Calculations on substitutional titanium on the niobium site in Co₄NbW (P-3m1) (1 out of 6) with r2SCAN+SOC yield a density of electronic states g(E) within roughly 0.4 eV on either side of the Fermi level of 1.416 states/eV per atom.

With r2SCAN with HSE06 band edges, we obtain for a scandium self-interstitial in monoclinic sodium hexafluoroscandate a number of unpaired electrons (q = +3) of 0.00, a number of unpaired electrons (q = +2) of 1 and a number of unpaired electrons (q = 0) of 1.

Calculations on CuGeSn (F-43m) with PET-OMat-S (machine-learned potential) (remark: without LO-TO splitting) yield a highest optical phonon frequency at Γ of 146 cm⁻¹.

Calculations on hexagonal Fe₃Sn with DFT-r2SCAN yield a ΔE_f of 0.06 eV atom⁻¹.

With DFT-r2SCAN, we obtain for ε-zirconium(II) hydride (I4/mmm) a main component V_zz of the EFG tensor at Zr of -0.59 ×10²¹ V/m², an electric field gradient asymmetry η at the zirconium nucleus of 0.00, a modulus of the zirconium nuclear quadrupole coupling e²Qq/h of 2.51 MHz, a position of the highest-frequency peak in the zirconium NQR spectrum of 0.752 MHz and a main component V_zz of the EFG tensor at H of -0.01 ×10²¹ V/m².

Calculations on BiScSe₃ (P2₁/m) with r2SCAN+rVV10 yield a phonon cut-off frequency ν_max of 295 cm⁻¹, a highest zone-centre LO frequency of 295 cm⁻¹, an average phonon frequency ⟨ω⟩ of 132 cm⁻¹, a θ_D (from mean phonon frequency) of 254 K, a largest phonon band gap of 0 cm⁻¹ and a phonon zero-point energy E_ZP of 24.6 meV/atom.

Calculations on Cd₂STe (Pmn2₁) with DFT-r2SCAN yield a ΔE_f of -0.67 eV atom⁻¹.

With r2SCAN+rVV10, we obtain for Cl₅I₂K₂Pu₂ (I4/mmm) a Fermi-level density of states g(E_F) in the presence of SOC of 0.59 per eV per atom.